{"compound": "ZrNiCd", "space_group": "Cmcm", "method": "r2SCAN meta-GGA", "states at the Fermi level [per eV per atom]": 0.39}
{"compound": "Ti5AgGa3", "space_group": "P63/mcm", "method": "r2SCAN meta-GGA", "states at the Fermi level [per eV per atom]": 0.64}
{"compound": "La9In4", "space_group": "I4/m", "method": "r2SCAN meta-GGA", "states at the Fermi level [per eV per atom]": 1.08}
{"compound": "DyCoC2", "space_group": "Amm2", "method": "r2SCAN meta-GGA", "states at the Fermi level [per eV per atom]": 0.34}
{"compound": "Ca2Ni4GaAs3", "space_group": "P-4m2", "method": "r2SCAN meta-GGA", "states at the Fermi level [per eV per atom]": 0.60}
{"compound": "La2RuPt3Ga4", "space_group": "P-4m2", "method": "r2SCAN meta-GGA", "states at the Fermi level [per eV per atom]": 0.48}
{"compound": "TiWGe", "space_group": "Pnma", "method": "r2SCAN meta-GGA", "states at the Fermi level [per eV per atom]": 0.43}
{"compound": "ErAl2Ge2", "space_group": "P-3m1", "method": "r2SCAN meta-GGA", "states at the Fermi level [per eV per atom]": 0.27}